compound  symmetry  method  remark  energy of mixing from InAs and InN in the F-43m structure [meV/atom]
In4AsN3  P-43m  PBE+D3(BJ)  doubtful: it includes the strain energy of another functional's geometry  168.0